Calculated properties

MS-B86bl run on WTiSi₂C₄ (P3m1, #156), P3m1 site ordering, fraction of unlike pairs = 10% (remark: doubtful: it includes the strain energy of another functional's geometry) finished: energy relative to the P3m1 ordering with 20% unlike pairs = 3.300 meV/atom